DFT results

Formula; Symmetry; Functional; Result
AuTeI; P21/c; rev-vdW-DF2; "unit cell volume 408.1 Å³; number of atoms in the cell 12"
Al6TeO12; R-3; DFT (r2SCAN); "cell volume V (hexagonal axes, Z = 3) 506.7 Å³; volume per atom 8.890 Å³"
TaHg2KF6; Fm-3m; DFT (r2SCAN); unit-cell volume (40 atoms) 839.2 Å³
LiKS; P-6m2; DFT-PBEsol; "unit-cell volume 66.88 Å³; number of formula units Z 1"
TiCsTeSe; Cc; PBE0; unit cell volume (Z = 4) 642.5 Å³
PtMo; P4/mmm; PET-OMat-S (machine-learned potential); unit cell volume (Z = 1) 30.73 Å³
Li2Ge2S3; C2/m; DFT (r2SCAN); unit cell volume (Z = 2) 286.3 Å³
NaNO3; R32; DFT (LDA); unit cell volume (hexagonal axes, 15 atoms) 176.1 Å³
HfZrBSi; P4/mmm; DFT (LDA); "conventional cell volume 64.49 Å³; number of atoms in the cell 4"
2H-SnS2; P-3m1; r2SCAN+rVV10; "conventional cell volume (Z = 1) 69.24 Å³; volume per atom 23.08 Å³"
K2Na2GeSe4; Fddd; SevenNet-l3i5+D3(BJ) (machine-learned potential); "conventional cell volume (72 atoms) 2157 Å³; volume per atom 29.96 Å³"
Pt2NaS3; P-3m1; optB86b-vdW; "unit cell volume 242.4 Å³; number of formula units Z 2"
AgCoNa2H6; P-3m1; DFT (r2SCAN); conventional cell volume (10 atoms) 111.9 Å³
Y2SnSe4; C2/m; r2SCAN+rVV10; "volume of the conventional unit cell 406.6 Å³; number of formula units Z 2; volume per atom 29.04 Å³"
NbCu2TlS4; Ama2; DFT (r2SCAN); "unit cell volume 748.8 Å³; number of atoms in the cell 32"
AlIn3As4; P-43m; DFT (r2SCAN); "cell volume V 215.4 Å³; number of atoms in the cell 8"